First-principles data

AgNi5 in Cmmm was studied in r²SCAN, where its near-Fermi-level density of states (DOS, window half-width ≈ 0.2 eV) equals 1.262 states/eV per atom, its spin polarization around the Fermi energy equals -76.90 % and its largest on-site spin moment equals 0.775 μ_B.

Hole carriers in Ga2Sr3P4 in C2/c was studied in HSE06+SOC, where its thermopower at 300 K for a doping level of 1e+18 cm⁻³ equals 394 uV/K, its thermopower at 300 K for a doping level of 1e+19 cm⁻³ equals 206 uV/K, its thermopower at 300 K for a doping level of 1e+20 cm⁻³ equals 71 uV/K and its thermopower at 300 K for a doping level of 1e+21 cm⁻³ equals 27 uV/K.

Recoil-free γ-ray resonance absorption by gadolinium-155 in CdGdFrSe3 in Cmcm was studied in r²SCAN+rVV10, where its gadolinium isomer shift δIS (rel. to source in SmPd3 matrix) equals 0.53 mm/s, its electric quadrupole interaction parameter eQV_zz for gadolinium equals 3.15 mm/s, its Vzz at the Gd nucleus equals 7.15 ×10²¹ V/m² and its Gd-site field-gradient asymmetry parameter equals 0.50.

In2AuCuTe4 in I-42m was studied in r²SCAN+rVV10 (remark: without LO-TO splitting), where its maximum zone-center phonon frequency (no LO-TO splitting) equals 178 cm-1.

Within r²SCAN+U, Ba8CoNb6O24 in P-3m1 is found to have an average volume of barium atoms by Bader partitioning of 21.6 Å^3, an average volume of cobalt atoms by Bader partitioning of 9.2 Å^3, an average volume of niobium atoms by Bader partitioning of 9.1 Å^3 and an average volume of oxygen atoms by Bader partitioning of 13.1 Å^3.

K2CmF7 in C2/c was studied in r²SCAN, where its E_f equals -2.99 eV/atom.

Ru2MoSc3 in P4/mmm was studied in HSE06, where its E_f equals -0.33 eV/atom.

amorphous Ge25Se70S5 was studied in r²SCAN with HSE06's shift (remark: a learned potential made the glass), where its refractive index at 1550 nm equals 2.380.

Ga2Ir3Ti in Cmmm was studied in r²SCAN, where its intraband plasma frequency equals 3.21 eV, its √⟨v_F²⟩ equals 4.11 ×10⁵ m/s, its product of resistivity and mean free path equals 22.9 ×10⁻¹⁶ Ω m², its ωp,min equals 0.99 eV, its maximum plasma energy ħω_p equals 4.02 eV and its resistivity–mean free path product along the best axis equals 15.0 ×10⁻¹⁶ Ω m².

Within r²SCAN, CoZr2H5(001) in P4/ncc (outermost layer CoH (out of CoH2), subsurface 4 H) is found to have a surface energy of 1.46 J/m².

Co3Pb2Al in I4/mmm was studied in EV93, where its net spin moment equals 0.36 μB/atom.

C10H10Cl6N2O2U in P-1 was studied in r²SCAN+SOC, where its VB spin splitting equals 0.00 meV, its α (VB spin splitting) equals 0.00 eV Å, its spin splitting ΔCB equals 0.00 meV and its conduction-band spin-splitting coefficient α equals 0.00 eV Å.

CuCo2Ti3 in P4/mmm was studied in r²SCAN, where its V/N equals 13.3 Å^3/atom.

Within r²SCAN, Sn12Au6Ge in R-3 is found to have a nearest-neighbour bond length d(Au–Sn) of 2.78 angstrom and a nearest-neighbour bond length d(Sn–Ge) of 2.82 angstrom.

Re3FeLa5O16 in P-1 was studied in HSE06, where its magnitude of the largest Fe magnetic moment within atomic spheres equals 3.44 μ_B and its magnitude of the largest Re magnetic moment within atomic spheres equals 0.88 μ_B.

Bi2Y3Te in Immm was studied in r²SCAN+rVV10, where its volume-normalized absorption cross section of a small nanosphere in water (400–700 nm) equals 11 μm²/μm³ and its volume-normalized absorption cross section of a small nanosphere in water (700–1350 nm) equals 8.8 μm²/μm³.